Computed values

LDA run on Sr2Ni3O5 (strontium nickel oxide) [Cmmm] (remark: another spin order may be lower) finished: magnetic moment per formula unit = 1.30 μB
PBEsol run on CoCu3 [Cmmm] (remark: another spin order may be lower) finished: magnetic moment per formula unit = 1.43 μB
r2SCAN run on Ta-Ni-Os compound TaNiOs2 [Cmcm] finished: magnetic moment per formula unit = 0.00 μB
r2SCAN run on MnCoSi2 [P21] finished: magnetic moment per formula unit = 2.05 μB
r2SCAN run on cubic BaNbO3 finished: magnetic moment per formula unit = 0.00 μB
r2SCAN run on LiIrSe2 (lithium iridium selenide) [P-3m1] finished: magnetic moment per formula unit = 0.00 μB
r2SCAN+rVV10 run on AgZnSeBr [Pca21] finished: magnetic moment per formula unit = 0.00 μB
r2SCAN run on La2RuAlO6 [P4/mmm] (remark: another spin order may be lower) finished: magnetic moment per formula unit = 1.00 μB
r2SCAN run on Hf6Ta3Sn4C6 (hafnium tantalum tin carbide) [P63/mmc] finished: magnetic moment per formula unit = 0.00 μB
r2SCAN run on Ti6Si2B [P-62m] finished: magnetic moment per formula unit = 0.00 μB
r2SCAN+rVV10 run on Bi2TaNbO8 (bismuth tantalum niobium oxide) [C2] finished: magnetic moment per formula unit = 0.00 μB
r2SCAN+U+rVV10 run on CsFe2OCl5 [P4/mmm] finished: magnetic moment per formula unit = 0.00 μB